Simulation summary

HSE06 gives spinel Co2ZnO4 a unit cell volume of 521.9 Å³ and a number of formula units Z of 8.
r2SCAN+U predicts that CrAl2O4 (I41/amd) has a unit cell volume of 272.4 Å³ and a number of formula units Z of 4.
r2SCAN+rVV10 gives Sc2GaAlN4 (C2/m) a unit cell volume of 161.5 Å³, a number of formula units Z of 2 and a volume per atom of 10.09 Å³.
TM predicts that YPo (R-3m) has a unit cell volume (hexagonal axes) of 185.6 Å³, a number of atoms in the cell of 6 and a volume per atom of 30.93 Å³.
PBEsol predicts that Co4Si3Ge (Cm) has a unit cell volume of 189.9 Å³, a number of formula units Z of 2 and a volume per atom of 11.87 Å³.
LDA gives ZnO (P4/mmm) a unit cell volume of 26.35 Å³ and a number of formula units Z of 1.
r2SCAN+rVV10 predicts that AuSb4P5 (P-1) has a unit cell volume of 1921 Å³ and a number of atoms in the cell of 80.
PBEsol predicts that AgNaI2O6 (Pc) has a unit cell volume of 330.3 Å³ and a number of formula units Z of 2.
HSE06+D3 gives Cr2Sn2S5 (Pnma) a unit cell volume (36 atoms) of 733.0 Å³.
PBEsol gives Ni3CoSi8 (Cmmm) a unit cell volume (24 atoms) of 308.9 Å³.
r2SCAN gives Ti3SiGe5 (C2) a unit cell volume (Z = 2) of 278.7 Å³.
PBEsol gives antiperovskite Na3OCl a unit cell volume of 90.59 Å³ and a number of atoms in the cell of 5.